First-principles data

orthorhombic ScZrPt$_2$ [Amm2, No. 38] was studied in r²SCAN, where its mean Bader basin volume (Sc) equals 10.5 Å³, its mean Bader basin volume (Zr) equals 13.6 Å³ and its mean Bader basin volume (Pt) equals 25.7 Å³. triclinic SrS$_2$O$_7$ [P-1, No. 2] was studied in r²SCAN, where its electron Frohlich coupling equals 4.87, its electron polaron binding equals 190 meV, its electron polaron mass equals 2.3 m_e and its mean longitudinal polar phonon equals 36 meV. V$_{O}$ in cubic Bi$_3$Al$_5$O$_{12}$ [Ia-3d, No. 230] (optimal growth conditions for forming the defect) was studied in r2SCAN with HSE06 band edges (remark: further charges may be stable), where its formation energy with Fermi level at valence band top (charge +2) equals -1.41 eV, its formation energy with Fermi level at valence band top (charge +1) equals 1.30 eV, its formation energy with Fermi level at valence band top (charge 0) equals 3.57 eV, its formation energy with Fermi level at valence band top (charge -1) equals 7.08 eV and its formation energy with Fermi level at valence band top (charge -2) equals 10.26 eV. Within r²SCAN, orthorhombic AlVMoO$_7$ [Pnma, No. 62] is found to have a quadrupole coupling size (V) of 4.41 MHz, a highest NQR line (V) of 0.874 MHz, a field gradient Vzz (Mo) of 4.57 ×10²¹ V/m², a field gradient's asymmetry (Mo) of 0.55, a quadrupole coupling size (Mo) of 2.43 MHz and a highest NQR line (Mo) of 0.694 MHz. Within r²SCAN, NdPd2Si2 [I4/mmm] is found to have a volume of 17.7 Å³ per atom. tetragonal Zr$_5$Co$_2$Pd [I4/mcm, No. 140] was studied in r²SCAN, where its computed band gap equals 0.00 eV. tetragonal La$_5$Mg$_3$ [P4/mmm, No. 123] was studied in r²SCAN, where its volume equals 33.4 Å³ per atom. monoclinic C$_8$H$_{12}$I$_2$Se [C2/c, No. 15] was studied in r2SCAN+rVV10, where its energy above hull equals 106 meV/atom, its cohesive energy equals 4.21 eV/atom, its density equals 2.78 g/cm³ and its formation energy with spin-orbit coupling equals -0.062 eV/atom.